Simulation summary

- B2 rhodium aluminide (No. 221), under biaxial strain of -3% in the (110) plane: HSE06 softest optical mode frequency at q = 0 (negative if unstable) 269.1 cm^-1
- SiC (silicon carbide) (No. 44), at 8 GPa: PBEsol softest optical mode frequency at q = 0 (negative if unstable) 298.4 cm^-1
- CuGa3As2Se2 (P-4m2), at 3 GPa: HSE06 softest optical mode frequency at q = 0 (negative if unstable) 56.44 cm^-1
- MgNiGa (No. 107): HISS softest optical mode frequency at q = 0 (negative if unstable) 162.3 cm^-1
- Ti<sub>2</sub>TaSn (No. 63): HSE06 softest optical mode frequency at q = 0 (negative if unstable) 98.23 cm^-1
- half-Heusler ZrPtSn, under uniaxial strain of +1.5% in the [001] direction: BEEF-vdW softest optical mode frequency at q = 0 (negative if unstable) 154.7 cm^-1
- Ga<sub>3</sub>Al<sub>2</sub>P<sub>3</sub>Sb<sub>2</sub> (No. 44), under biaxial strain of -1% in the (001) plane: PBEsol softest optical mode frequency at q = 0 (negative if unstable) 43.64 cm^-1
- rock-salt thallium chloride, (110) in-plane biaxial strain of +2%, no out-of-plane cell relaxation: GAM softest optical mode frequency at q = 0 (negative if unstable) 50.10 cm^-1, orientationally averaged electronic relative permittivity ε<sub>r</sub>,∞ 3.654, static refractive index n(0) averaged over directions 1.911; vs measured: unstrained TlCl (Pm-3m): electronic permittivity 5.1 (square of refractive index), refractive index 2.25 (printed as n_e)
- MgZr<sub>3</sub>O (No. 221): PBEsol softest optical mode frequency at q = 0 (negative if unstable) 79.74 cm^-1
- BaCd<sub>3</sub>Te<sub>4</sub> (No. 123): MACE-MPA-0 (machine-learned potential) softest optical mode frequency at q = 0 (negative if unstable) -73.63 cm^-1
- Ba2InSbO6 (Fm-3m): PBEsol softest optical mode frequency at q = 0 (negative if unstable) -65.86 cm^-1
- CaSn<sub>2</sub>Se<sub>3</sub> (No. 71), +0.75% shear deformation between [001] and [010]: r²SCAN (remark: doubtful: the cell may not be fully relaxed) softest optical mode frequency at q = 0 (negative if unstable) -35.69 cm^-1, orientationally averaged electronic relative permittivity ε<sub>r</sub>,∞ 15.80
- Cu<sub>2</sub>HgSiSe<sub>4</sub> (No. 121), under biaxial strain of -4.5% in the (001) plane: r²SCAN softest optical mode frequency at q = 0 (negative if unstable) 34.96 cm^-1
- Cs<sub>2</sub>AgAs (No. 63), under biaxial strain of +3% in the (001) plane: PBEsol softest optical mode frequency at q = 0 (negative if unstable) 35.45 cm^-1
- InB<sub>5</sub>P<sub>4</sub>As<sub>2</sub> (No. 156): HSE06 softest optical mode frequency at q = 0 (negative if unstable) 32.28 cm^-1
- InGaPSb (No. 25), under uniaxial strain of -1.5% in the [100] direction: HSE06 softest optical mode frequency at q = 0 (negative if unstable) 33.87 cm^-1